First-principles data

Q: What does DFT-r2SCAN give for Ta₂Mg₂O₇ [P1̄, no. 2]?
A: The ΔE_hull is 41 meV/atom, the cohesion energy is 6.65 eV/atom, the crystallographic density Dx is 6.27 g cm⁻³ and the DFT+SOC formation energy is -3.077 eV/atom.

Task: estimate the DFT-r2SCAN result for BeLiNaF₄ [Pnma, no. 62].
Answer: ΔE_hull 0.0 meV/atom, cohesion energy 4.72 eV/atom and crystallographic density Dx 2.54 g cm⁻³

Q: What does DFT-r2SCAN give for ScSbO₄ [P2₁/c, no. 14]?
A: The ΔE_hull is 0.0 meV/atom, the cohesion energy is 5.55 eV/atom, the crystallographic density Dx is 5.40 g cm⁻³ and the DFT+SOC formation energy is -2.549 eV/atom.

Q: What does DFT-r2SCAN give for NpNi₂K₂S₄ [C2/m, no. 12]?
A: The ΔE_hull is 22 meV/atom, the cohesion energy is 4.31 eV/atom, the crystallographic density Dx is 4.74 g cm⁻³ and the DFT+SOC formation energy is -1.286 eV/atom.